{"formula": "K3InP2", "sg": "Ibam", "xc": "r²SCAN", "cell volume (Z = 4) [Å³]": 757.2}